Computed values

We ran r2SCAN+rVV10 on CsK₂As₇P₄ (P1) and found that its volume of the conventional unit cell is 421.3 Å³ and its number of formula units Z is 1.
We ran r2SCAN meta-GGA on cesium hexafluorohafnate (Cs₂HfF₆) (P-3m1) and found that its volume of the conventional unit cell is 175.9 Å³, its number of atoms in the cell is 9 and its volume per atom is 19.54 Å³.